First-principles data

Ta4Si3 [Fmmm] by r2SCAN => volume of the unit cell 3519 Å³, number of formula units Z 32
WRu5Al4 [P4/mmm] by HSE06 => volume of the unit cell 135.0 Å³, number of formula units Z 1
Pb2ZrTiO6 (PZT 50/50) [R3m] by SevenNet-0 (machine-learned potential) => volume of the unit cell (hexagonal axes, 30 atoms) 419.9 Å³, volume per atom 14.00 Å³
GeSbTe3 [R-3] by HSE06+D3(BJ) => volume of the unit cell (hexagonal axes, 30 atoms) 900.4 Å³